DFT results

## LaLiO2 [P63/mmc]
r2SCAN meta-GGA results
frequency of the lowest Γ-point optical mode (negative values denote imaginary frequencies): 21.30 cm⁻¹
mean clamped-ion dielectric constant: 3.322
directionally averaged long-wavelength refractive index: 1.823
Δn (n<sub>e</sub> − n<sub>o</sub>): -0.256

## rhombohedral MgCd<sub>2</sub>ZnSe<sub>4</sub> [R3m]
r2SCAN+D4 results
frequency of the lowest Γ-point optical mode (negative values denote imaginary frequencies): 27.50 cm⁻¹
mean clamped-ion dielectric constant: 5.869
directionally averaged long-wavelength refractive index: 2.422

## orthorhombic GeH<sub>3</sub>Cl [Cmc2<sub>1</sub>], external pressure of 3 GPa
rev-vdW-DF2 results
frequency of the lowest Γ-point optical mode (negative values denote imaginary frequencies): 61.07 cm⁻¹

## KRb3Sr4Bi4 [I4mm]
r2SCAN meta-GGA results
frequency of the lowest Γ-point optical mode (negative values denote imaginary frequencies): 24.56 cm⁻¹